Simulation summary

| compound | space group | method | remark | net magnetisation per formula unit [μ_B] |
|---|---|---|---|---|
| HgMg3Te8 | No. 148 | r2SCAN+rVV10 | - | 0.00 |
| GeMn2Ni3 | No. 194 | HSE12s | other calculations of this phase find no net moment | 11.77 |
| TlInP2 | I-42d | r2SCAN+rVV10 | - | 0.00 |
| AgB2F8Ni | No. 164 | DFT (r2SCAN) | another spin order may be lower | 1.26 |
| CoFeNiPt | No. 25 | DFT-PBEsol | another spin order may be lower | 5.45 |
| Al5Ta4 | No. 139 | DFT (r2SCAN) | - | 0.00 |
| Fe4Ni15Sb | No. 123 | DFT (r2SCAN) | - | 0.00 |
| neodymium cuprate | No. 139 | DFT (r2SCAN) | other calculations of this phase find no net moment | 5.90 |
| Ba4Si3Zn | No. 25 | DFT (r2SCAN) | - | 0.00 |
| CdLaPSe | No. 164 | r2SCAN+rVV10 | - | 0.00 |
| AlCNSi | No. 156 | HSE06+D3 | - | 0.00 |
| B3F6Li5O4 | No. 1 | DFT (r2SCAN) | - | 0.00 |
| Ni5Si2 | No. 66 | DFT (r2SCAN) | - | 0.00 |
| Cd2In3MnZn | No. 12 | r2SCAN+rVV10 | another spin order may be lower | 3.72 |
| Al4Be4Fe4Zr | No. 139 | DFT (r2SCAN) | - | 7.86 |
| BiIn2O6Y | No. 157 | r2SCAN+rVV10 | - | 0.00 |
| Cu2TiSnO6 | Pmm2 | DFT-PBEsol | not the ground state | 2.0 |
| cubic europium titanate | - | WC | other calculations of this phase find no net moment | 6.95 |
| dimolybdenum nitride | No. 141 | BLYP | - | 0.00 |
| Ca2Mn3O8 | No. 12 | PBE+U | - | 9.00 |
| LiAgAl2S4 | Pc | r2SCANh | - | 0.00 |
| Ba3Hf2SnO9 | P-3m1 | DFT (r2SCAN) | - | 0.00 |
| Sr8Ag7Cu(AsO4)8 | C2 | r2SCANh | - | 0.00 |
| Heusler Pd2SnTi | No. 225 | DFT (r2SCAN) | - | 0.00 |